Calculated properties

r2SCAN run on KFe2S3 (space group Cmcm), at 300 K finished: frequency below which heat is carried in 100 nm grains (50%) = 91 cm-1, frequency below which heat is carried in 100 nm grains (90%) = 205 cm-1
r2SCAN run on marcasite-type iron diphosphide, T/K = 600 finished: frequency below which heat is carried in 100 nm grains (50%) = 224 cm-1, frequency below which heat is carried in 100 nm grains (90%) = 345 cm-1
r2SCAN+U run on CoCuF6Mg (space group C2/c), T/K = 600 finished: frequency below which heat is carried in 100 nm grains (50%) = 82 cm-1, frequency below which heat is carried in 100 nm grains (90%) = 256 cm-1
r2SCAN+rVV10 run on Cu2HgSe2SnTe2 (space group C2), T/K = 300 finished: frequency below which heat is carried in 100 nm grains (50%) = 37 cm-1, frequency below which heat is carried in 100 nm grains (90%) = 85 cm-1
r2SCAN+rVV10 run on Ni2P2S3Se3 (space group P1), T/K = 600 finished: frequency below which heat is carried in 100 nm grains (50%) = 53 cm-1, frequency below which heat is carried in 100 nm grains (90%) = 84 cm-1
r2SCAN run on Cs2LiO4P (space group Cmc2_1), T/K = 300 finished: frequency below which heat is carried in 100 nm grains (50%) = 36 cm-1, frequency below which heat is carried in 100 nm grains (90%) = 160 cm-1
r2SCAN run on Sr2Zr7O16 (space group R-3), at 600 K finished: frequency below which heat is carried in 100 nm grains (50%) = 84 cm-1, frequency below which heat is carried in 100 nm grains (90%) = 198 cm-1
r2SCAN run on Cu2O4Zn (space group R3m), T/K = 600 finished: frequency below which heat is carried in 100 nm grains (50%) = 83 cm-1, frequency below which heat is carried in 100 nm grains (90%) = 221 cm-1